DFT results

cubic Co3IrO6 [Ia-3, cubic]; r2SCAN; crystal density: 7.68 g/cm^3; energy of cohesion: 4.90 eV per atom; Fermi-level density of states: 0.324 per eV per atom
BiI3 [P-31m], electrons; HSE06 + spin-orbit coupling; 900 K Seebeck coefficient when doped to 1e+18 carriers per cubic centimeter: -531 uV/K; 900 K Seebeck coefficient when doped to 1e+19 carriers per cubic centimeter: -336 uV/K; 900 K Seebeck coefficient when doped to 1e+20 carriers per cubic centimeter: -165 uV/K; 900 K Seebeck coefficient when doped to 1e+21 carriers per cubic centimeter: -71 uV/K
a-GeAsTe (atomic ratio Ge:As:Te = 35:33:32); r2SCAN+rVV10 (remark: a learned potential made the glass); harmonic lattice specific heat CV at 500 K: 0.270 J/(g K); harmonic lattice specific heat CV at 600 K: 0.271 J/(g K)
monoclinic Nd(OH)2Cl [P21/m, monoclinic]; r2SCAN (remark: 4f levels left out); formation energy relative to the convex hull: 0.0 meV/atom; crystal density: 4.65 g/cm^3